Computed values

compound & space group & theory & remark & result \\
\hline
AgGe2P3 & Imm2 & HSE06+D3 & - & magnetic moment 0.00 μB/formula unit \\
orthorhombic LaCoInO5 & Pmmm, #47 & r2SCAN+U & the magnetic order is undecided & net moment 0.00 μB per formula unit \\
tetragonal LiIn3Bi & P4mm, #99 & r2SCAN+rVV10 & - & net moment 0.00 μB per formula unit \\
hexagonal Pt5Sn & P63/mcm, #193 & r²SCAN & - & net magnetic moment 0.00 μB per formula unit \\
orthorhombic RbBaInTe3 & Cmcm, #63 & r2SCAN+rVV10 & - & net magnetic moment per formula unit 0.00 μB \\
tetragonal Rb3CrO4 & I-42m, #121 & GGA-PBEsol & - & magnetic moment 1.00 μB/formula unit \\
Ba4FeCoO6 & C2/m & HSE06 & another spin order may be lower & total magnetic moment 5.00 μB/formula unit \\
monoclinic GaZr2MoN5 & C2/m, #12 & r²SCAN & - & net moment per formula unit 0.00 μB \\
ZrTi2Ni & Cmcm & r²SCAN & - & net moment 0.00 μB/formula unit \\
tetragonal Ag2SmO4 & I41/a, #88 & GGA-PBE & 4f moments left out & net magnetic moment per formula unit 0.62 μB \\
Ag5Pt4Ni & Pmmm & HSE06 & another spin order may be lower & total spin moment 1.01 μB per formula unit \\
tetragonal TiTa2W5In & P4/nmm, #129 & r²SCAN & - & total magnetic moment 0.00 μB per formula unit \\